Calculations on TiCaAs₂ (space group R3m) with DFT (r2SCAN) yield an energy above hull of 65 meV/atom, a cohesive energy of 4.25 eV/atom, a states at Fermi level of 0.26 per eV per atom, an unenhanced Sommerfeld coefficient of 2.44 mJ/(mol K²) and a density of 4.60 g/cm³.